## C3NbSi2 (Imm2, no. 44)
r2SCAN meta-GGA results
ρ: 4.434 g/cm3
mean distance to the closest neighbouring atom: 1.925 Å
unit-cell edge length a: 3.126 Å
b: 9.756 Å
lattice parameter c: 4.546 Å
avg. NN distance at the Nb site (4 neighbors): 2.121 Å

## Li4Mn3S8Ta (R-3m, no. 166)
HSE06 hybrid DFT results
calculated band gap Eg: 0.0 eV

## Ba3LaN4 (I4/mmm)
HSE06 hybrid DFT results
calculated band gap Eg: 0.0 eV

## ZnRhF5 (C2/c)
r2SCAN meta-GGA results
E above hull: 71 meV/atom
atomisation energy per atom: 3.69 eV/atom
ρ: 4.97 g/cm3

## Cu2Li2NpSe4 (C2/m, no. 12)
r2SCAN meta-GGA results
calculated band gap Eg: 0.4 eV

## Mo2O8RbTb (P-3m1, no. 164)
r2SCAN meta-GGA results
ΔE(VB1–VB2): 0.00 eV

## orthorhombic zirconium(IV) nitride
a calculation of effective masses (r2SCAN on HSE06's structure, without spin-orbit coupling) results
electron effective mass for density of states calculations: 4.32 m0
density of states effective mass of holes mdh: 0.89 m0
direction-averaged hole mass: 0.87 m0
minimum energy separation to the next conduction band for states near the CBM: 0.00 eV
electron effective mass in the lightest direction: 0.73 m0
electron effective mass in the heaviest direction: 8.87 m0

## 1T-vanadium disulfide (P-3m1, no. 164), substitutional Br impurity at the S site, substituted fraction x = 1/18
PBEsol+DMFT results
largest long-lived d-shell local moment in the paramagnetic state: 0.538 Bohr magnetons
maximum equal-time d-shell moment: 1.882 Bohr magnetons